When La4NbZrO10 (Amm2) is calculated with MACE-MPA-0 (machine-learned potential), the unit-cell volume is 567.5 Å³ and the number of atoms in the cell is 32.
We ran DFT (r2SCAN) on NaCl-type SnP and found that its unit-cell volume (Z = 4) is 171.1 Å³ and its volume per atom is 21.39 Å³.
When Ni2CuAl (P4/mmm) is calculated with DFT (r2SCAN), the unit-cell volume (Z = 1) is 44.86 Å³.
We ran DFT (r2SCAN) on BaS (P63/mmc) and found that its unit-cell volume is 132.9 Å³ and its number of atoms in the cell is 4.
When Ag2NbO3 (Pma2) is calculated with r2SCAN+rVV10, the unit-cell volume is 173.9 Å³ and the number of atoms in the cell is 12.
We ran SevenNet-l3i5 (machine-learned potential) on Tl2CO (P3m1) and found that its unit-cell volume is 75.56 Å³, its number of atoms in the cell is 4 and its volume per atom is 18.89 Å³.
When Tl3YF6 (Fm-3m) is calculated with hybrid DFT (HSE06), the unit-cell volume (Z = 4) is 890.8 Å³ and the volume per atom is 22.27 Å³.
We ran r2SCANh on Ba12Lu5Bi9O42 (I4/m) and found that its unit-cell volume is 2118 Å³ and its number of atoms in the cell is 136.